[HSE06 hybrid DFT] Bi10Mo3O24 in C2, native Bi interstitial (Bi_{i}) (remark: further charges may be stable): E(-/3-) - E_VBM = 3.11 eV, E_CBM - E(-/3-) = 0.70 eV